Calculated properties

At the HSE06 level, Ca2TiO4 in I4/mmm shows an ion-clamped dielectric constant of 4.25, an optical refractive index of 2.06, a double refraction of 0.006, an electronic zero-frequency reflectivity R(0) of 0.120 and an α_e of 10.7 Å³ per formula unit.

According to HSE06, Rb2LaNb2O7Cl in P4/mmm has an ion-clamped dielectric constant of 3.52, an optical refractive index of 1.87, a double refraction of 0.126, an electronic zero-frequency reflectivity R(0) of 0.093 and an α_e of 24.8 Å³ per formula unit.

At the r2SCAN and r2SCAN+rVV10 level, Cd3PCl3 in P-3m1 shows an ion-clamped dielectric constant of 4.47, an ε_ionic of 6.42, an optical refractive index of 2.11, a double refraction of 0.079, an electronic zero-frequency reflectivity R(0) of 0.128 and an α_e of 22.9 Å³ per formula unit.

According to HSE06, TbCrO4 in I4122 has an ion-clamped dielectric constant of 4.07, an optical refractive index of 2.02, a double refraction of 0.217, an electronic zero-frequency reflectivity R(0) of 0.114 and an α_e of 9.62 Å³ per formula unit.